vdW-DF-C09 gives rhombohedral InNbO2 (R-3m, no. 166) a frequency of the lowest Γ-point optical mode (negative values denote imaginary frequencies) of 34.59 cm⁻¹. DFT-PBEsol gives tetragonal N4Sc2SnZn (I-4, no. 82) a total (electronic + ionic) dielectric constant of 12.4. DFT-r2SCAN predicts that hexagonal F6Hg4O (P6_3mc, no. 186) (remark: signs depend on the cell's orientation) has a d15 of 20.8 pC/N, a d31 of 2.7 pC/N and a d33 of -3.4 pC/N. DFT-r2SCAN gives monoclinic Ca2O6RhSc (P2_1/c, no. 14) a Ca 3d projected DOS at the Fermi level (states/eV per Ca atom) of 0.041, a Sc 3d projected DOS at the Fermi level (states/eV per Sc atom) of 0.061, a Rh 4d projected DOS at the Fermi level (states/eV per Rh atom) of 1.77 and an O 2p projected DOS at the Fermi level (states/eV per O atom) of 0.25.